First-principles data

Calculations on Si vacancy in LiAlSi2O6 (C2/c) with HSE06 (remark: further charges may be stable) yield a (+3/+2) defect level above the top of the valence band of 0.70 eV, a (+3/+2) defect level below the bottom of the conduction band of 6.84 eV, a (+2/+1) defect level above the top of the valence band of 1.69 eV, a (+2/+1) defect level below the bottom of the conduction band of 5.85 eV, a (+1/0) defect level above the top of the valence band of 2.28 eV and a (+1/0) defect level below the bottom of the conduction band of 5.26 eV.
Calculations on Rb4Ce3HfSe8 (No. 166) with r²SCAN+rVV10 yield a cerium site moment of 1.07 μ_B and a hafnium site moment of 0.19 μ_B.
Calculations on BaPdS2(110)/GaSe(0001) (P63/mmc) with r²SCAN+rVV10 yield a work of separation W_sep of 0.281 J/m^2, a d_min (film–substrate) of 3.42 angstrom and an interface dipole of -0.292 eV.
With r²SCAN, we obtain for SrNiAs (No. 194) a Ni 3d PDOS per atom integrated over occupied states of 9.0, an occupied Ni 3d band center relative to the Fermi level of -1.40 eV, an As 4s PDOS per atom integrated over occupied states of 1.7, an occupied As 4s band center relative to the Fermi level of -10.92 eV, an As 4p PDOS per atom integrated over occupied states of 4.4 and an occupied As 4p band center relative to the Fermi level of -2.95 eV.
With r²SCAN, we obtain for ZrNb3C4 (No. 166) a total magnetic moment per atom of 0.00 μB per atom.
Calculations on Ba2GdNbO6 double perovskite (No. 87) with r²SCAN yield a gadolinium site moment of 6.84 μ_B.
Calculations on SrLa2PbO6 (R-3) with r²SCAN+rVV10 yield a hole effective mass mh* harmonically averaged over directions of 1.112 m_e.
Calculations on Na2BeO2 (P21/c) with r²SCAN yield an energy offset between the first and second valence bands of 0.00 eV.
With r²SCAN+rVV10, we obtain for Rb2PdI3F (Amm2) an energy offset between the first and second valence bands of 0.14 eV.
With HSE06 with spin–orbit coupling, we obtain for electrons in the conduction band of ZrS2 (No. 166) a thermopower at 600 K for a doping level of 1e+18 cm⁻³ of -659 uV/K, a thermopower at 600 K for a doping level of 1e+19 cm⁻³ of -461 uV/K, a thermopower at 600 K for a doping level of 1e+20 cm⁻³ of -267 uV/K and a thermopower at 600 K for a doping level of 1e+21 cm⁻³ of -102 uV/K.
Calculations on Ca3La2Ni6 (No. 166) with r²SCAN+rVV10 yield a bulk modulus K of 46 GPa.
With r²SCAN+rVV10, we obtain for P-6m2 NbN(10-10) on P42/mnm GeO2(100) a d_min (film–substrate) of 2.05 angstrom and an interface dipole of -1.16 eV.
Calculations on AuSbO2 (No. 11) with LDA yield a formation energy per atom of -0.94 eV/atom.
With HSE06 with spin–orbit coupling, we obtain for the In0.5Al0.5P/Zn0.875Cd0.125Se heterojunction (substrate: GaAs(110)) a band offset VBM(first layer) − VBM(second layer) of 0.180 eV, a theoretical bandgap of the first layer of 2.17 eV and a theoretical bandgap of the second layer of 2.14 eV.
Calculations on Sc4RhPd2 (No. 65) with r²SCAN yield a V/N of 19.4 A^3/atom.
With r²SCAN+rVV10 with HSE06 band edges, we obtain for TiW(100) [bcc (100)] on ZrSiO4(110) (remark: this method failed a lab check: a barrier's change between two metals on one substrate) an n-type Schottky barrier of 1.38 eV and a p-type Schottky barrier of 5.11 eV.
With r²SCAN, we obtain for Ca2Ni3Cu4 (No. 69) a reflectivity (450 nm) of 53 %, a reflectivity (550 nm) of 59 %, a reflectivity (633 nm) of 62 % and a reflectivity (650 nm) of 62 %.
With r²SCAN+U, we obtain for Sc3MoO7 (No. 20) a formation energy per atom of -3.26 eV/atom.
Calculations on Sc2O2S (No. 194) with r²SCAN with independent particles and HSE06's gap yield an Abbe number of 19.5, a difference in optical absorption threshold between polarizations of 0.48 eV, a high-frequency dielectric constant ε∞ in the independent-particle approximation of 5.55, a photovoltaic efficiency limit for an absorber thickness of 500 nm of 0.2 % and an α(589 nm) of 0.00 per μm.
Calculations on HgSn2As2 (No. 166) with r²SCAN+rVV10 yield an ε1 at 633 nm of 19 and an imaginary part of the dielectric constant at a wavelength of 633 nm of 19.
With r²SCAN+U, we obtain for Sr2Mn(OH)6 (P21/c) a Mn quadrupolar coupling constant CQ (absolute value) of 39.6 MHz and a highest zero-field quadrupole resonance frequency of the Mn nuclei of 11.0 MHz.
With r²SCAN+SOC, we obtain for NbW3 (No. 71) (at 6 GPa) a theoretical energy band gap of 0.00 eV.
With r²SCAN+U, we obtain for MgTi2O4 (No. 1) a μ_0M_s of 0.075 T.
With r²SCAN, we obtain for Li6Eu5Sn9 (No. 63) a formation energy per atom of -0.62 eV/atom.
Calculations on C3H7BaN3O3S3 (No. 14) with HSE06 yield a theoretical energy band gap of 3.58 eV.
With r²SCAN+D3(BJ), we obtain for C2N2S2Se (No. 62) a theoretical minimum direct band gap of 2.591 eV.
With HSE06, we obtain for ZnGeClF3 (No. 198) a formation energy per atom of -2.00 eV/atom.
With r²SCAN, we obtain for RbCuHfSe3 (P21/m) a bulk modulus K of 35 GPa.
With r²SCAN, we obtain for Sr2Al7 (P-3m1) a color coordinate L* of 86, a redness (a*) of 0.00, a yellowness (b*) of 1 and a chroma (C*ab) of 1.
Calculations on ScZn3AlO6 (R3m) with HSE06 (remark: doubtful: it includes the strain energy of another functional's geometry) yield a formation energy per atom of -2.42 eV/atom.
With HSE06, we obtain for CuBe4Zn3P5 (No. 44) a K_HSE06 of 88 GPa, a G_HSE06 of 51 GPa and an elastic modulus E at the HSE06 level of 128 GPa.
Calculations on CeNCl (No. 166) with r²SCAN+rVV10 yield a formation energy per atom of -2.16 eV/atom.